Computed values

1. Cu2MnGeSe4 [Pmn21], (110) surface, ending in MnSe over CuSe: r2SCAN m$_{loc}$ of the uppermost Mn sites 4.23 Bohr magnetons
2. As1 Be1 H1 Sr1 [P3m1, No. 156]: r2SCAN ab-plane effective electron mass 0.44 m_0, c-axis electron effective mass 0.99 m_0